Calculated properties

formula, symmetry, method, result
half-Heusler MgPdSb, F-43m, SevenNet-l3i5 (machine-learned potential), cell volume 256.3 Å³; number of formula units Z 4
LaIrSiP, No. 129, TM, unit-cell volume 156.2 Å³; number of formula units Z 2
Sn2GeSi, Pmm2, PBEsol, unit cell volume (4 atoms) 110.3 Å³
PdBi, No. 63, r²SCAN, volume of the conventional unit cell 171.9 Å³; number of atoms in the cell 8; volume per atom 21.49 Å³